According to PBEsol0, monoclinic Cd2ZnBe2SSe4 (Cm, #8) (P1 chemical order, 50% hetero-pairs) (remark: doubtful: it includes the strain energy of another functional's geometry) has an energy per atom referenced to the Cm-ordered phase with 42% unlike pairs of 4.636 meV atom⁻¹.